First-principles data

formula & space group & method & result \\
\hline
barium copper antimonide (BaCu2Sb2) & P4/nmm & r2SCAN+rVV10 & conventional cell volume 232.2 Å³; number of formula units Z 2 \\
sodium beryllium arsenide (NaBeAs) & P-6m2 & PBEsol+D3(BJ) & conventional cell volume (3 atoms) 53.79 Å³ \\
CaY2Ni4Al2 intermetallic & C2/m & r²SCAN & conventional cell volume 328.7 Å³; number of atoms in the cell 18 \\
Zn2Ag2Al intermetallic & I4/mmm & r²SCAN & conventional cell volume (10 atoms) 158.3 Å³ \\
Sr3Lu4O9 & R32 & PBEsol & conventional cell volume (hexagonal axes) 723.9 Å³; number of formula units Z 3; volume per atom 15.08 Å³ \\
NaBe4As3 & R-3m & mBEEF & conventional cell volume (hexagonal axes) 379.3 Å³; number of formula units Z 3; volume per atom 15.80 Å³ \\
scandium ruthenium carbide (ScRuC2) & P4/nmm & SevenNet-0 (machine-learned potential) & conventional cell volume 93.01 Å³; number of atoms in the cell 8; volume per atom 11.63 Å³ \\
magnesium yttrium niobium oxide (Mg2YNbO6) & R3 & r²SCAN & conventional cell volume (hexagonal axes) 347.9 Å³; number of atoms in the cell 30 \\
hexagonal La2O3 & P-3m1 & HSE06 & conventional cell volume (5 atoms) 81.66 Å³ \\
orthorhombic Ag3Sn & - & MACE-MPA-0 (machine-learned potential) & conventional cell volume (Z = 2) 155.8 Å³; volume per atom 19.48 Å³ \\
NiCo2Pt & P4/mmm & SevenNet-l3i5 (machine-learned potential) & conventional cell volume (Z = 1) 48.76 Å³ \\
lithium copper silicide (LiCu2Si) & Fm-3m & PBE & conventional cell volume (Z = 4) 191.2 Å³ \\
Mg3ZnZr4Rh4 intermetallic & I4mm & r²SCAN & conventional cell volume 421.4 Å³; number of formula units Z 2 \\
strontium magnesium zinc silicide (SrMgZn2Si2) & P-3m1 & r²SCAN & conventional cell volume 120.8 Å³; number of formula units Z 1 \\
ScZr4TiPb4 & P4/m & HSE06 & conventional cell volume (10 atoms) 232.7 Å³; volume per atom 23.27 Å³ \\
rubidium beryllium scandium oxide (RbBeScO3) & P2_1/m & r²SCAN & conventional cell volume 168.5 Å³; number of formula units Z 2; volume per atom 14.04 Å³ \\
RuCrCoGa intermetallic & F-43m & LDA & conventional cell volume 189.4 Å³; number of atoms in the cell 16 \\
magnesium zinc oxide (MgZnO2) & P3m1 & r²SCAN & conventional cell volume (4 atoms) 42.72 Å³; volume per atom 10.68 Å³ \\
V2CIn & P6_3/mmc & PBEsol & conventional cell volume (Z = 2) 103.7 Å³; volume per atom 12.97 Å³ \\
Fr2Na3ICl4 & Cm & r²SCAN & conventional cell volume 686.4 Å³; number of atoms in the cell 20 \\
ScRhPtIn & I-4m2 & PBEsol & conventional cell volume (8 atoms) 131.9 Å³ \\
Cd5Sn intermetallic & P-6m2 & r2SCAN+rVV10 & conventional cell volume (Z = 1) 133.1 Å³ \\
sodium potassium telluride (NaKTe) & F-43m & PBEsol & conventional cell volume (Z = 4) 460.2 Å³ \\
In2Ga2AsP2Sb & P2 & r²SCAN & conventional cell volume (8 atoms) 205.3 Å³ \\